BeWN₂ in R3m | r2SCAN | magnetic moment 0.00 μB per formula unit
Ca₂PtTiSi₂O₁₀ in Pc | r2SCAN | magnetic moment 0.00 μB per formula unit
Li₃V₄B₁₀F₂ in R3̄m | PBEsol | magnetic moment 0.00 μB per formula unit
Mg₂Sn₂AsP₃ in C2 | r²SCAN+rVV10 | magnetic moment 0.00 μB per formula unit
LuMoO₄(OH) in P1̄ | r2SCAN | magnetic moment 0.00 μB per formula unit
Ti2VB2C2 in R3m | PBEsol | magnetic moment 0.00 μB per formula unit
HfAuGa in F4̄3m | r²SCANh | magnetic moment 0.00 μB per formula unit
TiAu2 in P2/m | HSE06 (remark: another spin order may be lower) | magnetic moment 1.74 μB per formula unit